First-principles data

ZrNiIrGa [I-4m2] by DFT (r2SCAN) => Fermi-level DOS including spin-orbit effects 0.37 per eV per atom
SrTiIr [P4/nmm] by DFT (r2SCAN) => Fermi-level DOS including spin-orbit effects 1.03 per eV per atom
Ta₂HfB₆ [#191] by DFT (r2SCAN) => Fermi-level DOS including spin-orbit effects 0.24 per eV per atom, E_coh (SOC) 7.28 eV per atom
ZnFeHf₂ [#123] by DFT (r2SCAN) => Fermi-level DOS including spin-orbit effects 0.58 per eV per atom, E_coh (SOC) 4.74 eV per atom